Computed values

K2IBr [R-3m] / r2SCAN+SOC / valence spin splitting 0.00 meV / valence spin splitting coefficient α 0.00 eV Å / conduction spin splitting 0.00 meV / conduction spin splitting coefficient α 0.00 eV Å
Au₂HfTe₃ [C2/m] / r2SCAN+SOC / valence spin splitting 0.00 meV / valence spin splitting coefficient α 0.00 eV Å / conduction spin splitting 0.00 meV / conduction spin splitting coefficient α 0.00 eV Å